First-principles data

According to MACE-MPA-0 (machine-learned potential), orthorhombic Na2SnGeTe4 [Fmm2, No. 42] has a cell volume V of 1246 Å³ and a number of formula units Z of 4.
At the r2SCAN level, rhombohedral Zn8S3Se5 [R3m, No. 160] shows a cell volume V (hexagonal axes) of 1033 Å³, a number of formula units Z of 3 and a volume per atom of 21.52 Å³.
At the PBE level, CeFe2B6 [Immm] shows a cell volume V (18 atoms) of 161.1 Å³.
According to PBEsol, Mo3Fe [Pm-3n] has a cell volume V of 114.0 Å³ and a number of formula units Z of 2.
According to r2SCAN, ZnVO2 [R-3m] has a cell volume V (hexagonal axes, 12 atoms) of 117.8 Å³ and a volume per atom of 9.820 Å³.
According to HSE06, MnIr2Ga [P4/mmm] has a cell volume V of 55.95 Å³, a number of formula units Z of 1 and a volume per atom of 13.99 Å³.
According to r²SCAN+rVV10, HfNbW2N4 [P3m1] has a cell volume V of 84.39 Å³, a number of atoms in the cell of 8 and a volume per atom of 10.55 Å³.
According to r²SCAN+U, triclinic Cu2Fe3V(PO4)6 [P1, No. 1] has a cell volume V of 429.1 Å³ and a number of atoms in the cell of 36.
At the AM05 level, orthorhombic MgCa2Pt2 [Immm, No. 71] shows a cell volume V of 216.3 Å³, a number of formula units Z of 2 and a volume per atom of 21.63 Å³.
At the r2SCAN level, HfZr3N4 [C2/m] shows a cell volume V of 190.8 Å³ and a number of atoms in the cell of 16.
At the MS1 level, Nb3CrC4 [Pm-3m] shows a cell volume V of 86.45 Å³, a number of atoms in the cell of 8 and a volume per atom of 10.81 Å³.
According to r2SCAN, HfSiC2 [Cm] has a cell volume V (16 atoms) of 206.3 Å³ and a volume per atom of 12.90 Å³.
According to optB86b-vdW, orthorhombic Sn3Br2Cl4 [Amm2, No. 38] has a cell volume V (Z = 2) of 496.6 Å³ and a volume per atom of 27.59 Å³.
According to MACE-MPA-0 (machine-learned potential), tetragonal CoPtNi6 [P4/mmm, No. 123] has a cell volume V of 92.92 Å³ and a number of atoms in the cell of 8.
According to r²SCAN+D3(BJ), trigonal TePI [P3m1, No. 156] has a cell volume V (Z = 1) of 89.06 Å³.
At the r2SCAN level, As2TeSe2 [Cm] shows a cell volume V of 330.8 Å³ and a number of atoms in the cell of 10.
According to WC, CaMg2Tl4Al2 [C2/m] has a cell volume V (18 atoms) of 432.9 Å³.
According to r²SCAN+rVV10, β-VO(PO4) has a cell volume V (28 atoms) of 323.4 Å³ and a volume per atom of 11.55 Å³.
At the MACE-MPA-0 (machine-learned potential) level, Ba2YZrO6 [C2/m] shows a cell volume V of 328.6 Å³, a number of formula units Z of 2 and a volume per atom of 16.43 Å³.
At the PBE level, monoclinic ordered Si2.5Ge0.5C2 [Cm, No. 8] shows a cell volume V of 249.5 Å³ and a number of atoms in the cell of 20.
At the r²SCAN+D4 level, α-La2S3 shows a cell volume V (Z = 4) of 500.4 Å³.
According to PET-OMAD-S (machine-learned potential), cubic ZnHgIn4S8 [F-43m, No. 216] has a cell volume V of 1236 Å³ and a number of atoms in the cell of 56.
At the r²SCAN+U level, wolframite-type MgWO4 [P2/c] shows a cell volume V (Z = 2) of 131.2 Å³ and a volume per atom of 10.93 Å³.
According to LDA, tetragonal NpPd2Si2 [I4/mmm, No. 139] (remark: not the ground state) has a cell volume V (Z = 2) of 161.2 Å³.
At the LDA level, trigonal ScY6GaN8 [P3m1, No. 156] shows a cell volume V of 244.4 Å³, a number of formula units Z of 1 and a volume per atom of 15.28 Å³.
At the PET-OMAD-S (machine-learned potential) level, orthorhombic Ga2Al2As3Bi [Cmm2, No. 35] shows a cell volume V (16 atoms) of 398.0 Å³.
At the GFN1-xTB (tight binding) level, delta′-Ti2N [I41/amd] shows a cell volume V of 146.7 Å³, a number of atoms in the cell of 12 and a volume per atom of 12.23 Å³.
At the r²SCAN+rVV10 level, rhombohedral NaTl4In5Se10 [R-3m, No. 166] shows a cell volume V (hexagonal axes, 60 atoms) of 1567 Å³.
According to r2SCAN, InGa2AlAs4 [P-4m2] has a cell volume V of 193.2 Å³ and a number of formula units Z of 1.
At the r2SCAN level, rhombohedral RaIrF6 [R-3, No. 148] shows a cell volume V (hexagonal axes) of 362.6 Å³ and a number of atoms in the cell of 24.
At the r2SCAN level, orthorhombic Tb3Pt4Si4 [Immm, No. 71] shows a cell volume V of 389.8 Å³ and a number of formula units Z of 2.
According to PBE, ZnTe has a cell volume V of 234.6 Å³, a number of atoms in the cell of 8 and a volume per atom of 29.33 Å³.